Computed values

DFT-r2SCAN run on Ce(AsO₄)F in Pnma (remark: without LO-TO splitting) finished: highest phonon wavenumber at q = 0 (without LO–TO splitting) = 916 cm^-1
DFT-HSE06 run on NbIrCo in P6₃/mmc, [11-20] axis strained uniaxially by +3.6% (remark: without LO-TO splitting) finished: highest phonon wavenumber at q = 0 (without LO–TO splitting) = 242 cm^-1